Calculated properties

the rhombohedral SrHfP2(11-20) surface in R3m (5.7 Å thick film) was studied in DFT (r2SCAN), where its surface electron affinity χ equals 3.4 eV.
Within DFT (r2SCAN), orthorhombic MgPd4Au in Cmmm is found to have an unscreened plasma energy of the conduction electrons of 5.11 eV, a lowest bare plasma energy over all polarisations of 4.95 eV, a plasmonic figure of merit −ε′/ε″ at 633 nm of 0.47, a solar absorptivity of the opaque material of 33 %, a luminous transmittance T_lum for a 10 nm thin film of 27 % and a width of the energy range where the principal components of Re ε differ in sign of 0.00 eV.